Calculated properties

PrAs (space group Fm-3m); RPBE; cell volume 231.8 Å³; number of atoms in the cell 8
Y-Pd-Al compound YPd₂Al (space group #194); DFT-HSE06; cell volume (8 atoms) 150.1 Å³
Cd3B2O4F4 (space group C2); r2SCAN+rVV10; unit-cell volume 304.7 Å³; number of formula units Z 2
titanium rhenium boride (TiReB) (space group #63); DFT-PBE; cell volume (Z = 4) 142.0 Å³; volume per atom 11.83 Å³
YTiNi4Ga2 (space group P-6m2); SevenNet-l3i5 (machine-learned potential); cell volume 119.6 Å³; number of atoms in the cell 8; volume per atom 14.95 Å³
Zr-Mn-Zn-Cu compound ZrMnZnCu₃ (space group #160); PET-OMat-S (machine-learned potential); unit-cell volume (hexagonal axes) 255.4 Å³; number of formula units Z 3
ZnGeN₂ (space group #46); DFT (LDA); volume of the conventional unit cell (16 atoms) 209.2 Å³; volume per atom 13.08 Å³
Ca-Pd compound CaPd₅ (space group #65); DFT-r2SCAN; unit cell volume (Z = 2) 195.7 Å³; volume per atom 16.31 Å³
beryllium zinc selenide (BeZnSe₂) (space group #122); DFT-r2SCAN; unit cell volume (Z = 4) 316.9 Å³
CrGeO₄ (space group #65); SevenNet-l3i5 (machine-learned potential); unit-cell volume 118.0 Å³; number of atoms in the cell 12
InCoF6 (space group R-3); DFT-PBEsol; unit cell volume (hexagonal axes, Z = 3) 316.3 Å³; volume per atom 13.18 Å³
strontium cobalt silicide (SrCoSi) (space group #129); DFT-r2SCAN; volume of the unit cell (6 atoms) 137.1 Å³